First-principles data

Pb2AsAt (space group R-3m) by r2SCAN+rVV10 => L* (CIELAB colour) 80, a* coordinate in CIELAB color space 1, b* coordinate in CIELAB colour space -6, chroma C* 6
ZrMgBa2S5 (space group Cmc21, No. 36) by r2SCAN+rVV10 => root-mean-square displacement of zirconium atoms along a at 298 K 0.102 angstrom, root-mean-square displacement of zirconium atoms along b at 298 K 0.090 angstrom, Zr c-axis RMS displacement at 298 K 0.105 angstrom, root-mean-square displacement of sulfur atoms along a at 298 K 0.094 angstrom, root-mean-square displacement of sulfur atoms along b at 298 K 0.098 angstrom, S c-axis RMS displacement at 298 K 0.102 angstrom
Y3PtPd2In3 (space group P-62m), (10-10) surface, 6.6 Å film by DFT (r2SCAN) => workfunction 3.1 eV
Y4FeGa12 (space group Im-3m) by DFT (r2SCAN) => shortest Fe–Ga bond length 2.48 angstrom, shortest Ga–Ga bond length 2.79 angstrom, shortest Y–Ga bond length 3.02 angstrom
AlGaN (Al content 75%)/AlGaN (Al content 43.75%) heterojunction on GaN(0001) by HSE06 + spin-orbit coupling (remark: this method failed a lab check: barrier for holes) => valence band offset ΔEv (positive if lower in Al0.4375Ga0.5625N) -0.133 eV
SnZr4MgC2 (space group P-6m2, No. 187) by DFT (r2SCAN) => absorption cross section per particle volume (C_abs/V) for a small sphere immersed in water, 400 to 700 nm 18 μm²/μm³, absorption cross section per particle volume (C_abs/V) for a small sphere immersed in water, 700 to 1350 nm 6.2 μm²/μm³
InAgTe2O8 (space group C2/m, No. 12) by HSE03 => calculated bandgap energy 1.7 eV
AlNiZr (space group P63/mmc, No. 194) by PET-OMat-S (machine-learned potential) => lowest ω_opt(Γ) (< 0 if imaginary) 91.96 cm^-1
BiAg6F12 (space group P-1, No. 2) by DFT (r2SCAN) => hole effective mass along a direction 11° from [1−10] 29 m_e
LuOBr (space group P4/nmm, No. 129), temperature: 300 K by r2SCAN+rVV10 => 50% thermal conductivity accumulation frequency at 100 nm grain size 90 cm^-1, 90% thermal conductivity accumulation frequency at 100 nm grain size 469 cm^-1
Zr3BiF15 (space group P-1, No. 2) by DFT (r2SCAN) => E_hull 13 meV per atom, cohesive energy of the solid 5.44 eV atom⁻¹, mass density 4.93 g/cc, spin-orbit-corrected formation energy per atom -3.696 eV atom⁻¹
MoP (space group P-6m2), +2.4% uniaxial strain along [1-100] by DFT (r2SCAN) => average DOS within approximately ±0.2 eV of the Fermi level 0.402 states/eV per atom, average band velocity magnitude at EF 6.027 10⁵ m/s, E(ε) − E(0) 7.414 meV per atom, uniaxial normal stress (compression negative) 6.843 GPa